| Formula | Symmetry | Method | Result |
|---|---|---|---|
| AgBiP₂Se₆ | R-3 | r2SCAN+rVV10 | elastic constant (C11) 67.7 GPa; elastic constant (C12) 32.7 GPa; elastic constant (C13) 11.3 GPa; elastic constant (C33) 28.0 GPa; elastic constant (C44) 10.1 GPa; elastic constant (C14) -0.7 GPa |
| Na₂CeCoF₈ | P2/m | r2SCAN+U | Neel temperature 4.7 K; mean field temperature 23 K; Curie Weiss temperature -22 K; magnon bandwidth 4.0 meV; fastest magnon speed 2.2 km/s; slowest magnon speed 0.20 km/s |